Computed values

We ran r²SCAN on the tantalum iridium silicide Ta2IrSi2 [C2/m] and found that its reflectivity at 450 nm is 49 %, its reflectivity at 550 nm is 52 %, its reflectivity at 633 nm is 53 % and its reflectivity at 650 nm is 53 %.
When MoNi5Zn4 intermetallic [P4/mmm] is calculated with r²SCAN, the reflectivity at 450 nm is 49 %, the reflectivity at 550 nm is 60 %, the reflectivity at 633 nm is 63 % and the reflectivity at 650 nm is 63 %.
When BaSrAg3 intermetallic [Cmcm] is calculated with r²SCAN, the reflectivity at 450 nm is 56 %, the reflectivity at 550 nm is 58 %, the reflectivity at 633 nm is 60 % and the reflectivity at 650 nm is 60 %.
When SrCrN3 [Cmcm] is calculated with r²SCAN, the reflectivity at 450 nm is 42 %, the reflectivity at 550 nm is 46 %, the reflectivity at 633 nm is 43 % and the reflectivity at 650 nm is 43 %.
We ran r²SCAN on Mg6AlSn intermetallic [Amm2] and found that its reflectivity at 450 nm is 85 %, its reflectivity at 550 nm is 86 %, its reflectivity at 633 nm is 85 % and its reflectivity at 650 nm is 85 %.
When the calcium yttrium telluride CaY4Te5 [I4/m] is calculated with r2SCAN+rVV10, the reflectivity at 450 nm is 14 %, the reflectivity at 550 nm is 11 %, the reflectivity at 633 nm is 27 % and the reflectivity at 650 nm is 32 %.
We ran r²SCAN on PdSe2 (palladium diselenide) [Pnnm] and found that its reflectivity at 450 nm is 41 %, its reflectivity at 550 nm is 48 %, its reflectivity at 633 nm is 48 % and its reflectivity at 650 nm is 47 %.
When Zr3Ru4Zn [P4/mmm] is calculated with r²SCAN, the reflectivity at 450 nm is 51 %, the reflectivity at 550 nm is 50 %, the reflectivity at 633 nm is 52 % and the reflectivity at 650 nm is 53 %.
We ran r²SCAN on LaRhPd2Ga4 [R-3m] and found that its reflectivity at 450 nm is 45 %, its reflectivity at 550 nm is 50 %, its reflectivity at 633 nm is 51 % and its reflectivity at 650 nm is 52 %.
We ran r2SCAN+rVV10 on BaCuBi intermetallic [P-6m2] and found that its reflectivity at 450 nm is 35 %, its reflectivity at 550 nm is 43 %, its reflectivity at 633 nm is 55 % and its reflectivity at 650 nm is 55 %.
When Mn2Sn intermetallic [P63/mmc] is calculated with r²SCAN, the reflectivity at 450 nm is 45 %, the reflectivity at 550 nm is 51 %, the reflectivity at 633 nm is 56 % and the reflectivity at 650 nm is 57 %.
When rocksalt indium(II) selenide [Fm-3m] is calculated with r²SCAN, the reflectivity at 450 nm is 38 %, the reflectivity at 550 nm is 19 %, the reflectivity at 633 nm is 2 % and the reflectivity at 650 nm is 19 %.
We ran r²SCAN on Ti3WB4 [Pm] and found that its reflectivity at 450 nm is 48 %, its reflectivity at 550 nm is 50 %, its reflectivity at 633 nm is 50 % and its reflectivity at 650 nm is 50 %.
When TaSeS [R3m] is calculated with r2SCAN+rVV10, the reflectivity at 450 nm is 31 %, the reflectivity at 550 nm is 29 %, the reflectivity at 633 nm is 28 % and the reflectivity at 650 nm is 28 %.
We ran r²SCAN on NbWMo2 intermetallic [Immm] and found that its reflectivity at 450 nm is 60 %, its reflectivity at 550 nm is 59 %, its reflectivity at 633 nm is 60 % and its reflectivity at 650 nm is 61 %.
When Ta2RhAu intermetallic [P4mm] is calculated with r²SCAN, the reflectivity at 450 nm is 55 %, the reflectivity at 550 nm is 52 %, the reflectivity at 633 nm is 52 % and the reflectivity at 650 nm is 51 %.